First-principles data

rhombohedral Ba4ZrTi3O12 (R-3m) by r2SCAN -> mean Bader basin volume (Ba) 22.5 Å³, mean Bader basin volume (Zr) 9.9 Å³, mean Bader basin volume (Ti) 6.8 Å³, mean Bader basin volume (O) 13.5 Å³
BaAg2SiTe2Se2 (C2) by r2SCAN+rVV10 -> hole mass (at 6° from the normal to the ab plane) 0.24 m_e, hole mass (at 6° from a) 0.42 m_e, hole mass (along b) 0.57 m_e
hexagonal InGaO3 (0001)/rhombohedral MoS2 (0001) heterojunction by r2SCAN+rVV10 with HSE06 band edges -> valence offset (film less substrate) -3.83 eV, conduction offset (film less substrate) -1.94 eV
tetragonal MnFe2AuN (P4/mmm) by r2SCAN + SOC -> magnetic anisotropy constant 1.97 MJ/m³, magnetic anisotropy energy 0.25 meV per magnetic atom, magnetic anisotropy field 2.9 T, magnetic hardness parameter 0.91, bound on the energy product 600 kJ/m³, spin magnetisation 1.74 T